Calculated properties

r2SCAN+rVV10 run on ordered Y3AsTe0.5Se1.5 (C2/m) finished: reflectivity at 450 nm = 20 %, reflectivity at 550 nm = 11 %, reflectivity at 633 nm = 21 %, reflectivity at 650 nm = 28 %
DFT (r2SCAN) run on VW2Mo2 (R-3m) finished: reflectivity at 450 nm = 56 %, reflectivity at 550 nm = 56 %, reflectivity at 633 nm = 58 %, reflectivity at 650 nm = 59 %
DFT (r2SCAN) run on Ag6AuBi (P4/mmm) finished: reflectivity at 450 nm = 60 %, reflectivity at 550 nm = 70 %, reflectivity at 633 nm = 76 %, reflectivity at 650 nm = 77 %
DFT (r2SCAN) run on SrAu6Ge3 (R3) finished: reflectivity at 450 nm = 59 %, reflectivity at 550 nm = 60 %, reflectivity at 633 nm = 57 %, reflectivity at 650 nm = 56 %
DFT (r2SCAN) run on Hf5AlSn2 (I4/mcm) finished: reflectivity at 450 nm = 44 %, reflectivity at 550 nm = 44 %, reflectivity at 633 nm = 49 %, reflectivity at 650 nm = 49 %
DFT (r2SCAN) run on Co4Pt3 (I4/mmm) finished: reflectivity at 450 nm = 65 %, reflectivity at 550 nm = 71 %, reflectivity at 633 nm = 71 %, reflectivity at 650 nm = 71 %
DFT (r2SCAN) run on CaTiPt2Ga2 (P-3m1) finished: reflectivity at 450 nm = 53 %, reflectivity at 550 nm = 53 %, reflectivity at 633 nm = 50 %, reflectivity at 650 nm = 51 %
r2SCAN+U run on Ba2CeFeO6 (Fm-3m) finished: reflectivity at 450 nm = 22 %, reflectivity at 550 nm = 18 %, reflectivity at 633 nm = 14 %, reflectivity at 650 nm = 13 %
DFT (r2SCAN) run on Y2Pd4CuP3 (P-4m2) finished: reflectivity at 450 nm = 40 %, reflectivity at 550 nm = 44 %, reflectivity at 633 nm = 50 %, reflectivity at 650 nm = 51 %
DFT (r2SCAN) run on ScHfPt4In2 (P-6m2) finished: reflectivity at 450 nm = 44 %, reflectivity at 550 nm = 37 %, reflectivity at 633 nm = 40 %, reflectivity at 650 nm = 43 %
r2SCAN+rVV10 run on La3PSe2 (Immm) finished: reflectivity at 450 nm = 23 %, reflectivity at 550 nm = 16 %, reflectivity at 633 nm = 8 %, reflectivity at 650 nm = 7 %
DFT (r2SCAN) run on YbZn2 (Imma) finished: reflectivity at 450 nm = 62 %, reflectivity at 550 nm = 69 %, reflectivity at 633 nm = 67 %, reflectivity at 650 nm = 67 %